First-principles data

Within r2SCAN+rVV10, averaged at 300 K, Cs2BaSnTe4 (space group I-42m, tetragonal) is found to have an avg. m_h* of 1.72 m_e.
Within r2SCAN, averaged at 300 K, aluminum tetraoxycarbide (space group Cm, monoclinic) is found to have an avg. m_h* of 5.43 m_e.
Within r2SCAN+rVV10, averaged at 300 K, KCaI3 (space group Cmcm) is found to have an avg. m_h* of 1.69 m_e.
delafossite copper gallium oxide was studied in r2SCAN, averaged at 300 K, where its avg. m_h* equals 2.02 m_e.
ZnBeP2Se6 (space group R3) was studied in r2SCAN+rVV10, averaged at 300 K, where its avg. m_h* equals 0.88 m_e.
Within r2SCAN+rVV10, averaged at 300 K, 1T-ZrS2 (space group P-3m1) is found to have an avg. m_h* of 0.81 m_e.
cubic silver niobium oxide was studied in r2SCAN, averaged at 300 K, where its avg. m_h* equals 1.85 m_e.
Within r2SCAN, averaged at 300 K, Pb2HgBr6 (space group P-1, triclinic) is found to have an avg. m_h* of 2.85 m_e.